DFT results

Cs2RbSrBr5 (P21/m)
functional: r2SCAN
total magnetic moment: 0.00 μB per formula unit

OsO2 (P42/mnm)
functional: r2SCAN
total spin moment per formula unit: 0.00 μB

LaTe3S (P4/nmm)
functional: r2SCAN+rVV10
net moment per formula unit: 0.00 μB

VPt2Se5Te (P3m1)
functional: PBEsol
remark: another spin order may be lower
net moment: 1.38 μB/formula unit

LiMnO2 (P2_1/m)
functional: r2SCAN+U+rVV10
total spin moment: 0.00 μB per formula unit

Ba4Ag4ZnCoO4Se4 (Cmmm)
functional: HSE06
remark: another spin order may be lower
total spin moment: 3.00 μB/formula unit

TlCuZn14S16 (P-4m2)
functional: r2SCANh
magnetic moment: 0.00 μB per formula unit

TlGd(CO3)2 (C2/c)
functional: r2SCAN
net moment: 0.00 μB/formula unit